DFT results

## orthorhombic AlLuSi in Cmcm
DFT (r2SCAN) results
Al quadrupolar coupling constant C_Q (absolute value): 5.84 MHz
highest ν_NQR(Al): 1.71 MHz
silicon electric field gradient (V_zz): 1.76 ×10²¹ V/m²
(V_xx − V_yy)/V_zz at the Si site: 0.98

## rhombohedral Al4PtRuNi2 in R-3m
DFT (r2SCAN) results
Ru quadrupolar coupling constant C_Q (absolute value): 48.5 MHz
highest ν_NQR(Ru): 14.6 MHz